First-principles data

We ran r²SCAN with HSE06 band edges on a Li-on-Rb antisite in HfLiRbS3 (space group Cmcm) and found that its emission width at 300 K (electron capture at charge +1) is 0.59 eV.
When a S vacancy in AlAgSeS (space group Cc) is calculated with r²SCAN with HSE06 band edges, the emission width at 300 K (hole capture at charge -1) is 0.34 eV.
When a N dopant on an O site in monoclinic AlGaO3 (space group C2/m) (4i site at (0.5, 0, 0.24)) is calculated with HSE06, the emission width at 300 K (hole capture at charge -1) is 0.72 eV.
We ran r²SCAN with HSE06 band edges on a C dopant on a N site in ZnCa2N2 (space group I4/mmm) and found that its emission width at 300 K (hole capture at charge -1) is 0.36 eV.
When a Cu dopant on a Zn site in sphalerite (zinc sulfide) is calculated with HSE06 (remark: further charges may be stable), the emission width at 300 K (electron capture at charge 0) is 0.29 eV.
When a Cl dopant on an O site in columbite-type magnesium niobate (crystallographic site 8d, x/a = 0.08, y/b = 0.12, z/c = 0.59) is calculated with HSE06 (remark: further charges may be stable), the emission width at 300 K (hole capture at charge 0) is 0.70 eV.
When a Ga-on-Se antisite in Ga2BaSe4 (space group Cccm) (8k position, fractional coordinates 0.25, 0.25, 0.16) is calculated with r²SCAN+rVV10 with HSE06 band edges (remark: further charges may be stable), the emission width at 300 K (hole capture at charge 0) is 0.39 eV.
We ran r²SCAN with HSE06 band edges on a Mo dopant on a Zn site in cubic zinc selenide and found that its emission width at 300 K (electron capture at charge +2) is 0.32 eV.
We ran r²SCAN with HSE06 band edges on an Al vacancy in Al7YN8 (space group Cm) (Wyckoff site 4b, x = 0.35, y = 0.25, z = 0.18) (remark: further charges may be stable) and found that its emission width at 300 K (hole capture at charge -2) is 0.62 eV.
When a S dopant on a F site in InBa2O3F (space group P4/nmm) is calculated with r²SCAN with HSE06 band edges (remark: further charges may be stable), the emission width at 300 K (electron capture at charge 0) is 0.57 eV.
We ran r²SCAN+rVV10 with HSE06 band edges on a Si dopant on a N site in C28H16Cu2FeN12 (space group P-1) (2i site at (0.12, 0.09, 0.86)) and found that its emission width at 300 K (hole capture at charge -1) is 0.26 eV.
When a S dopant on a N site in BaSi7N10 (space group Pc) (2a (0.22, 0.16, 0.34)) is calculated with r²SCAN with HSE06 band edges (remark: further charges may be stable), the emission width at 300 K (hole capture at charge 0) is 0.78 eV.
We ran r²SCAN with HSE06 band edges on a N dopant on a S site in lanthanum copper oxysulfide (space group P4/nmm) (remark: further charges may be stable) and found that its emission width at 300 K (electron capture at charge 0) is 0.42 eV.
When a Ni dopant on a Zn site in AlZn2AgS4 (space group I-42m) is calculated with r²SCAN with HSE06 band edges, the emission width at 300 K (hole capture at charge -1) is 0.28 eV.
We ran DD-RSH-CAM on a Sr dopant on an Y site in C-type yttrium oxide (8a (0, 0, 0)) (remark: further charges may be stable) and found that its emission width at 300 K (electron capture at charge 0) is 0.71 eV.
When an Al dopant on a Sn site in ilmenite-type zinc metastannate is calculated with r²SCAN with HSE06 band edges (remark: further charges may be stable), the emission width at 300 K (electron capture at charge 0) is 0.67 eV.